Calculated properties

1. tetragonal BaGe₂As₂ in P4₂mc, #105, Se replacing As, substituted fraction x = 1/16: optPBE-vdW (remark: doubtful: it includes the strain energy of another functional's geometry) substitutional energy -0.34 eV
2. 9R-barium ruthenium trioxide in R-3m, #166, Na replacing Ba (site 2 of 2), substituted fraction x = 1/6: PET-OMat-S (machine-learned potential) substitutional energy 2.94 eV
3. monoclinic PdV₅ in C2/m, #12, Nb replacing vanadium (site 2 of 3), substituted fraction x = 1/20: DFT (PBEsol) substitutional energy 0.34 eV
4. cubic Ir₆Ti₂B in Fm-3m, #225, Sc replacing Ti, substituted fraction x = 1/8: r2SCAN-L substitutional energy -0.64 eV